According to DFT-r2SCAN, AgCdInSe3 (space group Cm) has a volume of 28.4 Å³/atom.